First-principles data

Formula & Space group & Method & Result \\
\hline
cubic Sc$_{6}$Zn$_{2}$CO & Fm-3m & HSEsol & cell volume V 676.4 Å³; number of formula units Z 4 \\
In2PbF4 & I4/mmm & r2SCAN+rVV10 & cell volume V (14 atoms) 257.5 Å³; volume per atom 18.39 Å³ \\